At the GGA-PBEsol level, orthorhombic Sr₄Pd₃Au₅Sn₂Ge₆ in Fmm2 shows a cell volume (80 atoms) of 1696 Å³.
According to r²SCAN, rhombohedral Zr₅TlC₄Sb in R3m has a conventional cell volume (hexagonal axes) of 538.6 Å³, a number of atoms in the cell of 33 and a volume per atom of 16.32 Å³.
At the r²SCAN level, trigonal Mn₄Ta₂O₉ in P3̄c1 shows a unit cell volume of 347.7 Å³ and a number of atoms in the cell of 30.
At the HSE level, tetragonal YPaO₄ in P4/mmm shows a cell volume (Z = 1) of 76.14 Å³.
At the r2SCAN+U level, monoclinic RbCrF₄ in C2/c shows a unit cell volume of 354.5 Å³, a number of atoms in the cell of 24 and a volume per atom of 14.77 Å³.
According to GGA-PBEsol, monoclinic ordered In₀.₇₅Al₀.₂₅P in Cm has a volume of the conventional unit cell (16 atoms) of 384.6 Å³.
According to MACE-MPA-0 (machine-learned potential), La2TiAl3O9 in Cmmm has a volume of the conventional unit cell of 318.4 Å³ and a number of atoms in the cell of 30.
According to SevenNet-0 (machine-learned potential), Ag2HgSiSe4 in Pmn21 has a volume of the conventional unit cell of 429.8 Å³ and a number of formula units Z of 2.